Calculated properties

Q: What does r²SCAN shifted to the HSE06 gap + spin-orbit coupling give for K2Tl2Se2S (space group C2/m)?
A: The ideal solar cell efficiency for a 0.5 μm thick absorber with direct absorption only is 10.8 %.